demicheleite-(Br) (BiSBr) [Pnma] (+2.4% biaxial strain in the (010) plane) was studied in r2SCAN+D3(BJ), where its longest Bi bond length in the first coordination shell equals 3.025 angstrom and its εzz (z normal to the (010) plane) equals -0.974 %.